Crystal; Space group; Method; Result
Cs2OsCl6 (cesium hexachloroosmate(IV)); Fm-3m; DFT (r2SCAN); "unit cell volume 1087 Å³; number of formula units Z 4"
GaSiIO6; P312; SevenNet-l3i5 (machine-learned potential); "unit cell volume 92.40 Å³; number of atoms in the cell 9; volume per atom 10.27 Å³"
Ta3Cr3Ge2; R32; DFT (r2SCAN); "cell volume V (hexagonal axes) 346.6 Å³; number of atoms in the cell 24; volume per atom 14.44 Å³"
PdSnSb2; R3m; DFT (PBE); volume of the conventional unit cell (hexagonal axes, Z = 3) 385.5 Å³